We ran HSE03 on PuTl3 in Pm-3m and found that its total magnetic moment is 0.00 μB/formula unit.